DFT results

[r²SCAN+U with the gap of HSE06, with independent particles] Cu3Zn(P2O7)2 (space group P1, No. 1): 193 nm k value of the film = 0.13, optical constant n of the film at a wavelength of 193 nm = 1.68
[r²SCAN+rVV10, with independent particles] MgSn2Sb2 (space group Cmc21, No. 36): 193 nm k value of the film = 2.05, optical constant n of the film at a wavelength of 193 nm = 0.54
[r²SCAN+U with the gap of HSE06, with independent particles] orthorhombic NH4MnF3 perovskite: 193 nm k value of the film = 0.01, optical constant n of the film at a wavelength of 193 nm = 1.64
[r²SCAN+rVV10, with independent particles] MgRhBi (space group P21/c): 193 nm k value of the film = 2.13, optical constant n of the film at a wavelength of 193 nm = 1.28, layer thickness d (OD = 3, λ = 193 nm) = 52 nm
[r²SCAN with the gap of HSE06, with independent particles] Sr3Ga2O6 (space group R3, No. 146): 193 nm k value of the film = 0.27, optical constant n of the film at a wavelength of 193 nm = 2.09
[r²SCAN with the gap of HSE06, with independent particles] KNaGdScS4 (space group P2/m, No. 10): 193 nm k value of the film = 1.17, optical constant n of the film at a wavelength of 193 nm = 2.22
[r²SCAN+rVV10, with independent particles] Ta3Te2 (space group I4/mmm, No. 139): 193 nm k value of the film = 2.69, optical constant n of the film at a wavelength of 193 nm = 1.63